Task: estimate the r2SCAN+rVV10 result for TlGeVTe3 (P21/m).
Answer: average Bader volume per Tl atom 31.0 Å^3, average Bader volume per Ge atom 19.6 Å^3, average Bader volume per V atom 12.3 Å^3 and average Bader volume per Te atom 37.2 Å^3

Task: estimate the DFT-r2SCAN result for LiAc₄CuO₈ (Cmmm, No. 65).
Answer: average Bader volume per Li atom 4.2 Å^3, average Bader volume per Cu atom 11.9 Å^3, average Bader volume per Ac atom 21.5 Å^3 and average Bader volume per O atom 15.1 Å^3

Task: estimate the r2SCAN+rVV10 result for RbCdI3·H2O (Cc).
Answer: average Bader volume per Rb atom 29.6 Å^3, average Bader volume per Cd atom 22.4 Å^3, average Bader volume per O atom 20.2 Å^3, average Bader volume per H atom 2.9 Å^3 and average Bader volume per I atom 51.9 Å^3

Q: What does r2SCAN+rVV10 give for BaAg₂(CO₃)₂ (P3̄, No. 147)?
A: The average Bader volume per Ag atom is 21.1 Å^3, the average Bader volume per Ba atom is 24.1 Å^3, the average Bader volume per C atom is 2.9 Å^3 and the average Bader volume per O atom is 15.1 Å^3.

Q: What does DFT-r2SCAN give for Ni₂RhIr₂ (C2/m, No. 12)?
A: The average Bader volume per Ni atom is 9.9 Å^3, the average Bader volume per Rh atom is 13.4 Å^3 and the average Bader volume per Ir atom is 15.2 Å^3.

Task: estimate the DFT-r2SCAN result for bcc As.
Answer: average Bader volume per As atom 18.8 Å^3

Q: What does DFT-r2SCAN give for Sc₄Pt₂Sn (P6₃/mmc, No. 194)?
A: The average Bader volume per Sc atom is 11.7 Å^3, the average Bader volume per Pt atom is 29.8 Å^3 and the average Bader volume per Sn atom is 35.5 Å^3.

Task: estimate the DFT-r2SCAN result for La3Rh2Si4 (C2/m).
Answer: average Bader volume per La atom 22.0 Å^3, average Bader volume per Rh atom 24.4 Å^3 and average Bader volume per Si atom 20.6 Å^3